Computed values

Calculations on SnGe4C (P2_1, monoclinic) with DFT (r2SCAN) yield a conventional cell volume of 240.0 Å³ and a number of formula units Z of 2.

Calculations on Na2PtH6 (Fm-3m, cubic) with DFT-PBEsol yield a unit cell volume (Z = 4) of 376.3 Å³.

With DFT-PBEsol, we obtain for KGaC (P63/mmc) a cell volume V (6 atoms) of 106.4 Å³.

Calculations on KSnAs (R3m, rhombohedral) with HSE06+D3 yield a unit cell volume (hexagonal axes, 9 atoms) of 267.3 Å³ and a volume per atom of 29.70 Å³.

Calculations on BeCN2 (Pmc2_1, orthorhombic) with r2SCAN+rVV10 yield a unit-cell volume (Z = 2) of 78.96 Å³.

With r2SCAN+U, we obtain for wolframite-type nickel(II) molybdate (P2/c, monoclinic) a unit cell volume of 127.4 Å³ and a number of formula units Z of 2.

Calculations on BaHfCr2O7 (Imma, orthorhombic) with DFT (r2SCAN) yield a cell volume V (44 atoms) of 525.1 Å³ and a volume per atom of 11.93 Å³.

Calculations on YSc2N3 (P-3m1, trigonal) with DFT-PBEsol yield a volume of the conventional unit cell (6 atoms) of 73.22 Å³ and a volume per atom of 12.20 Å³.

Calculations on Sr7CdTi12O32 (Cm, monoclinic) with hybrid DFT (HSE06) yield a cell volume V of 1360 Å³, a number of atoms in the cell of 104 and a volume per atom of 13.08 Å³.

With DFT-PBEsol, we obtain for CdPbSe2 (P3m1, trigonal) a unit cell volume (4 atoms) of 131.0 Å³.

Calculations on LaPdSb (F-43m, cubic) with SCAN+rVV10 yield a cell volume V (Z = 4) of 310.2 Å³.

With PET-OMat-S (machine-learned potential), we obtain for Cd2YSnN (P4/mmm, tetragonal) a cell volume V (5 atoms) of 105.4 Å³.

Calculations on Y3Ni6N (Pm, monoclinic) with DFT (r2SCAN) yield a cell volume (80 atoms) of 1178 Å³.

With r2SCAN+U, we obtain for Pb2MnUO6 (R3) a cell volume V (hexagonal axes, 30 atoms) of 441.0 Å³.

With DFT (r2SCAN), we obtain for K4Tl3MnO8 (C2/m, monoclinic) a unit cell volume (32 atoms) of 480.3 Å³ and a volume per atom of 15.01 Å³.

With DFT-PBEsol, we obtain for RbGeBrI2 (Cm, monoclinic) a unit-cell volume (10 atoms) of 374.7 Å³.

With DFT-PBEsol, we obtain for ordered Sn0.5Si0.5O2 (I4_1md, tetragonal) a volume of the unit cell (24 atoms) of 240.9 Å³.

With DFT (r2SCAN), we obtain for Ir2Cu3Zn3 (Pmmm, orthorhombic) a unit cell volume of 102.9 Å³ and a number of atoms in the cell of 8.

Calculations on NaLiTaNbTe4 (C2/m, monoclinic) with DFT-PBEsol yield a cell volume V of 746.1 Å³ and a number of formula units Z of 4.

Calculations on WZ aluminium arsenide with LAK yield a cell volume V of 94.24 Å³, a number of atoms in the cell of 4 and a volume per atom of 23.56 Å³.

With MACE-MPA-0 (machine-learned potential), we obtain for Ag6AsPO6 (R3, rhombohedral) a cell volume V (hexagonal axes, Z = 3) of 604.0 Å³ and a volume per atom of 14.38 Å³.

With SevenNet-0 (machine-learned potential), we obtain for brownmillerite Sr2In2O5 a volume of the unit cell (36 atoms) of 581.6 Å³ and a volume per atom of 16.16 Å³.

Calculations on LiPSe2 (Cc, monoclinic) with PW91 yield a unit cell volume (Z = 4) of 349.8 Å³.

Calculations on Ca2PtSi2 (C2/m, monoclinic) with DFT (r2SCAN) yield a conventional cell volume (20 atoms) of 413.4 Å³.